Calculated properties

When PtPd5GeSi2 [Amm2] is calculated with SOGGA11, the formation energy is -0.62 eV/atom.

We ran r2SCAN on SrY3Ru [P6_3/mmc] and found that its formation energy is -0.19 eV/atom.

We ran r2SCAN on LiSr2CuAs2 [P-6m2] and found that its formation energy is -1.06 eV/atom.

We ran r2SCAN+rVV10 on RbSnSb [R3m] and found that its formation energy is -0.43 eV/atom.

When Ca2BiInO6 [P2_1/c] is calculated with r2SCAN, the formation energy is -2.17 eV/atom.

We ran r2SCAN on VW2Mo3 [Cmmm] and found that its formation energy is -0.07 eV/atom.

When HfMo2TiN2 [Pm] is calculated with SevenNet-l3i5 (machine-learned potential), the formation energy is -0.82 eV/atom.

When Fe2Co3 [R-3m] is calculated with PBEsol, the formation energy is 0.01 eV/atom.